{"compound": "CaMn4O5", "space_group": "I4/m", "method": "r2SCAN+U", "volume of the conventional unit cell (20 atoms) [Å³]": 229.6}
{"compound": "LiLuAg", "space_group": "P-62m", "method": "SevenNet-l3i5 (machine-learned potential)", "remark": "doubtful: it relaxed to a cell whose proportions differ from the given one's by over 8%", "volume of the conventional unit cell (Z = 3) [Å³]": 188.2}
{"compound": "Sr4B2O6BrCl", "space_group": "P3m1", "method": "r2SCAN+D3(BJ)-ATM", "volume of the conventional unit cell [Å³]": 245.2, "number of atoms in the cell": 14}
{"compound": "Rb2NaIrCl6", "space_group": "P-3m1", "method": "r2SCAN+SOC", "volume of the conventional unit cell [Å³]": 285.1, "number of formula units Z": 1}
{"compound": "LiGaGe2N4", "space_group": "Pmn2_1", "method": "HSE06", "volume of the conventional unit cell [Å³]": 174.7, "number of formula units Z": 2, "volume per atom [Å³]": 10.92}
{"compound": "CaLa2Ag5Au", "space_group": "Amm2", "method": "PBEsol", "volume of the conventional unit cell (18 atoms) [Å³]": 415.8, "volume per atom [Å³]": 23.10}
{"compound": "HfFeNi6", "space_group": "P4/mmm", "method": "PBEsol", "volume of the conventional unit cell [Å³]": 92.36, "number of formula units Z": 1, "volume per atom [Å³]": 11.55}
{"compound": "Ti3Co2Cu", "space_group": "P4/mmm", "method": "PBEsol", "volume of the conventional unit cell [Å³]": 78.35, "number of formula units Z": 1, "volume per atom [Å³]": 13.06}
{"compound": "HfZr2Co", "space_group": "Cmc2_1", "method": "HSE12s", "volume of the conventional unit cell [Å³]": 318.2, "number of formula units Z": 4}
{"compound": "LuNbO4", "space_group": "Cmc2_1", "method": "LDA", "volume of the conventional unit cell (Z = 4) [Å³]": 306.8}
{"compound": "CdSe", "space_group": "C2", "method": "PBEsol", "volume of the conventional unit cell [Å³]": 298.8, "number of atoms in the cell": 12}
{"compound": "MnTa", "space_group": "Cmmm", "method": "PBEsol", "volume of the conventional unit cell (Z = 2) [Å³]": 56.68, "volume per atom [Å³]": 14.17}
{"compound": "Pt2Se", "space_group": "Pm", "method": "r2SCAN+rVV10", "volume of the conventional unit cell [Å³]": 1416, "number of formula units Z": 26}
{"compound": "Na2B8O13", "space_group": "P2_1/c", "method": "PET-OMATPES (a learned potential that was trained on r2SCAN), at its own relaxed structure and not DFT's", "volume of the conventional unit cell (92 atoms) [Å³]": 949.4, "volume per atom [Å³]": 10.32}
{"compound": "CdP8N14", "space_group": "Cmce", "method": "r2SCAN+rVV10", "volume of the conventional unit cell (Z = 4) [Å³]": 1002, "volume per atom [Å³]": 10.89}
{"compound": "Cd3HgSTe3", "space_group": "R3m", "method": "Stillinger-Weber (force field)", "volume of the conventional unit cell (hexagonal axes) [Å³]": 755.3, "number of formula units Z": 3, "volume per atom [Å³]": 31.47}
{"compound": "EuGa2Se2S2", "space_group": "Cccm", "method": "r2SCAN+rVV10", "volume of the conventional unit cell (Z = 4) [Å³]": 681.2, "volume per atom [Å³]": 24.33}
{"compound": "melilite-type Ba2CdGe2O7", "method": "r2SCAN", "volume of the conventional unit cell [Å³]": 416.8, "number of atoms in the cell": 24}
{"compound": "Y16CoW7O48", "space_group": "P1", "method": "r2SCAN0", "volume of the conventional unit cell (72 atoms) [Å³]": 918.0}
{"compound": "CdZnTe2", "space_group": "P3m1", "method": "PBEsol", "volume of the conventional unit cell [Å³]": 124.0, "number of atoms in the cell": 4}
{"compound": "LiFe2F7", "space_group": "I212121", "method": "r2SCAN+U", "volume of the conventional unit cell [Å³]": 539.6, "number of formula units Z": 4, "volume per atom [Å³]": 13.49}
{"compound": "Mg4Hf2SiGeN8", "space_group": "P1", "method": "SevenNet-l3i5 (machine-learned potential)", "volume of the conventional unit cell [Å³]": 207.7, "number of formula units Z": 1}
{"compound": "LiTaTe2", "space_group": "P6_3/mmc", "method": "LAK", "volume of the conventional unit cell (8 atoms) [Å³]": 189.7, "volume per atom [Å³]": 23.72}
{"compound": "SnBiSe3", "space_group": "P21/m", "method": "PET-OMat-S (machine-learned potential)", "volume of the conventional unit cell [Å³]": 301.3, "number of atoms in the cell": 10, "volume per atom [Å³]": 30.13}